{"formula": "B1 BaS", "xc": "PBEsol", "calculated smallest direct gap [eV]": 2.130, "experiment": "smallest direct gap = 3.94 eV (NaCl type, single crystal, 2 K, direct gap at X point)"}
{"formula": "GaTe", "case": "sheet, two layers, turned 180°, Te over a hollow", "xc": "PBE+D3(BJ)", "binding energy of the two layers [J/m²]": 0.312}
{"formula": "ThMnCoSn2", "sg": "No. 139", "xc": "r²SCAN", "remark": "the magnetic order is undecided", "largest atomic moment [μB]": 4.08, "magnetisation [T]": 0.00, "size of the spin polarisation at Fermi level [%]": 0.0, "lead of parallel spins over the best other order [meV per magnetic atom]": -1.4}
{"formula": "Mo2AsN", "sg": "No. 187", "xc": "PET-OMAD-S (machine-learned potential)", "bulk modulus [GPa]": 254}